Simulation summary

- InAsSe3 (C2/m), carriers: electrons: HSE06 electron mass in HSE06, in the lightest direction 0.12 mₑ, electron mass in HSE06, in the heaviest direction 0.91 mₑ, assured density-of-states mass of the electrons in HSE06 0.36 mₑ, complexity factor of the electrons in HSE06 1.7, assured complexity factor of the electrons in HSE06 1.4, least vertical distance from the electrons' band to the next, near its edge, in HSE06 0.26 eV
- Ca2Ir2GaSn3 (Cm): r²SCAN permittivity at 633 nm (ε1) 0.02, permittivity at 633 nm (ε2) 14
- MnIrPd6 (Fm-3m): r²SCAN formation energy -0.14 eV per atom
- anti-CdCl2-type Y2C: HSE06 (remark: doubtful: the average over energy may be far from the value at the Fermi level itself, and can even change the other way) density of states within about 0.2 eV of the Fermi level 0.587 states/eV per atom
- monoclinic HfO2, Sr_Hf-La_Hf: HSE06 binding energy (positive if they attract) (La_Hf(-1) + Sr_Hf(-2) → La_Hf–Sr_Hf(-3)) -0.25 eV
- TlNiO3 perovskite (P21/c): r²SCAN+U net spin moment (with spin-orbit coupling) 1.00 μB per formula unit
- wolframite-type GaTaO4, Ta_i, growth conditions giving the lowest defect formation energy: r²SCAN with HSE06 band edges (remark: further charges may be stable) formation energy with Fermi level at valence band top (charge +1) 2.22 eV, formation energy with Fermi level at valence band top (charge 0) 6.37 eV
- Mg4Ni2GaAl (P-6m2): r²SCAN states at the Fermi level per eV per atom of its element (Ni 3d) 0.29, states at the Fermi level per eV per atom of its element (Ga 4s) 0.044, states at the Fermi level per eV per atom of its element (Ga 4p) 0.57, states at the Fermi level per eV per atom of its element (Al 3p) 0.60